Simulation summary

hcp silver [P6<sub>3</sub>/mmc, #194]; r2SCAN meta-GGA; electron-phonon coupling parameter λ<sub>ep</sub>: 0.15; relative contribution of the three lowest phonon branches to λ: 49 %; superconducting transition temperature: 0.00 K; anisotropic superconducting transition temperature: 0.00 K; electronic specific heat coefficient γ including electron-phonon enhancement: 0.72 mJ/(K² mol of formula units); density of states at the Fermi level for both spins: 0.26 per eV per atom; vs measured: Ag (Fm-3m): electron–phonon coupling constant = 0.13 (recommended thermodynamic lambda); Ag (fcc, Fm-3m): Sommerfeld coefficient = 0.65 mJ/(mol K²)
tetragonal molybdenum disilicide; r2SCAN meta-GGA; electron-phonon coupling parameter λ<sub>ep</sub>: 0.08; relative contribution of the three lowest phonon branches to λ: 40 %; superconducting transition temperature: 0.00 K; anisotropic superconducting transition temperature: 0.00 K; electronic specific heat coefficient γ including electron-phonon enhancement: 0.52 mJ/(K² mol of formula units); density of states at the Fermi level for both spins: 0.07 per eV per atom; vs measured: Sommerfeld coefficient = 0.57 mJ/(mol K²) (low-temperature specific heat)
Cu [Fm-3m]; r2SCAN meta-GGA; electron-phonon coupling parameter λ<sub>ep</sub>: 0.13; superconducting transition temperature: 0.00 K; anisotropic superconducting transition temperature: 0.00 K; electronic specific heat coefficient γ including electron-phonon enhancement: 0.76 mJ/(K² mol of formula units); density of states at the Fermi level for both spins: 0.29 per eV per atom; free-carrier plasma frequency: 9.3 eV; vs measured: electron–phonon coupling constant = 0.13 (tunnelling), Sommerfeld coefficient = 0.69 mJ/(mol K²) (low temperature, low-temperature heat capacity), plasma energy = 8.7 eV (Drude fit with constant interband permittivity)
monoclinic NbTe2 [C2/m]; PBEsol + spin-orbit coupling; electron-phonon coupling parameter λ<sub>ep</sub>: 0.35; relative contribution of the three lowest phonon branches to λ: 38 %; superconducting transition temperature: 0.00 K; anisotropic superconducting transition temperature: 0.17 K; electronic specific heat coefficient γ including electron-phonon enhancement: 3.4 mJ/(K² mol of formula units); density of states at the Fermi level for both spins: 0.36 per eV per atom; vs measured: superconducting temperature = 0.74 K, Sommerfeld coefficient = 3 mJ/(mol K²)
cubic Laves phase LaNi<sub>2</sub>; r2SCAN meta-GGA; electron-phonon coupling parameter λ<sub>ep</sub>: 0.36; relative contribution of the three lowest phonon branches to λ: 54 %; superconducting transition temperature: 0.00 K; anisotropic superconducting transition temperature: 0.14 K; electronic specific heat coefficient γ including electron-phonon enhancement: 4.4 mJ/(K² mol of formula units); density of states at the Fermi level for both spins: 0.46 per eV per atom; vs measured: LaNi2 (phase not stated): Sommerfeld coefficient = 12.519 mJ/(mol K²) (low-temperature heat capacity)
Nb2C [P-3m1]; r2SCAN meta-GGA; electron-phonon coupling parameter λ<sub>ep</sub>: 0.21; relative contribution of the three lowest phonon branches to λ: 52 %; superconducting transition temperature: 0.00 K; anisotropic superconducting transition temperature: 0.00 K; electronic specific heat coefficient γ including electron-phonon enhancement: 2.1 mJ/(K² mol of formula units); density of states at the Fermi level for both spins: 0.24 per eV per atom; vs measured: NbC0.5 (alloy, orthorhombic): Sommerfeld coefficient = 0.839 mJ/(mol K²)
orthorhombic YNi<sub>4</sub>Al [Cmmm, #65]; r2SCAN meta-GGA; electron-phonon coupling parameter λ<sub>ep</sub>: 0.18; relative contribution of the three lowest phonon branches to λ: 28 %; superconducting transition temperature: 0.00 K; anisotropic superconducting transition temperature: 0.00 K; electronic specific heat coefficient γ including electron-phonon enhancement: 8.3 mJ/(K² mol of formula units); density of states at the Fermi level for both spins: 0.49 per eV per atom; vs measured: YNi4Al (Haucke compound, P6/mmm): Sommerfeld coefficient = 11.82 mJ/(mol K²) (polycrystal, low-temperature calorimetry)
trigonal divanadium carbide (V<sub>2</sub>C) [P-3m1, #164]; r2SCAN meta-GGA; electron-phonon coupling parameter λ<sub>ep</sub>: 0.18; relative contribution of the three lowest phonon branches to λ: 56 %; superconducting transition temperature: 0.00 K; anisotropic superconducting transition temperature: 0.00 K; electronic specific heat coefficient γ including electron-phonon enhancement: 2.7 mJ/(K² mol of formula units); density of states at the Fermi level for both spins: 0.32 per eV per atom; vs measured: VC0.5 (alloy, orthorhombic, Pbcn): Sommerfeld coefficient = 2.27 mJ/(mol K²)